Simulation summary

crystal & space group & theory & remark & K/μ & longitudinal wave speed c$_{L}$ [km/s] & transverse speed of sound [km/s] & average sound velocity [km/s] & θ$_{D}$ [K] & amorphous limit of the lattice thermal conductivity [W m⁻¹ K⁻¹] \\
\hline
Ga$_{5}$Ge$_{3}$Sr$_{2}$ & P$\bar{4}$m2 & r²SCAN & metallic, and in good metals electrons carry most of the heat & 2.54 & 3.90 & 1.98 & 2.22 & 237 & 0.56 \\
FeGa$_{2}$Se$_{4}$ & P$\bar{4}$2m & r²SCAN & - & 1.79 & 4.06 & 2.30 & 2.55 & 263 & 0.57 \\
Cl$_{10}$Mn$_{3}$Rb$_{4}$ & I4/mmm & r2SCAN+U+rVV10 & - & 2.18 & 3.99 & 2.13 & 2.38 & 236 & 0.51 \\
AuCMnSc$_{2}$ & P4/mmm & r²SCAN & metallic, and in good metals electrons carry most of the heat & 1.53 & 5.58 & 3.30 & 3.65 & 432 & 1.1 \\
AgAuScY & F$\bar{4}$3m & r²SCAN & metallic, and in good metals electrons carry most of the heat & 3.64 & 3.84 & 1.72 & 1.94 & 208 & 0.52 \\
Y6As3PS2 & C2/m & r²SCAN & metallic, and in good metals electrons carry most of the heat & 1.45 & 5.75 & 3.44 & 3.81 & 398 & 0.86 \\
AsC$_{2}$GeTa$_{4}$ & P$\bar{6}$m2 & r²SCAN & metallic, and in good metals electrons carry most of the heat & 1.71 & 5.60 & 3.21 & 3.57 & 439 & 1.1 \\
Sc5Au4Ga & P4/mmm & r²SCAN & metallic, and in good metals electrons carry most of the heat & 2.75 & 4.16 & 2.06 & 2.31 & 257 & 0.64 \\